Computed values

Task: estimate the r2SCAN+rVV10 result for IrBi4 (space group R-3m).
Answer: unscreened plasma energy of free electrons 1.47 eV, lowest plasmon 15.15 eV, sunlight absorbed by an opaque piece 51 %, daylight through a 10 nm film 21 %, width of hyperbolic range 0.00 eV and mean interband ε2 from 800 to 2500 nm 20

Task: estimate the SG4 result for Ga2 In2 S1 Te5 (space group No. 8) (remark: doubtful: it includes the strain energy of another functional's geometry).
Answer: formation energy -0.24 eV/atom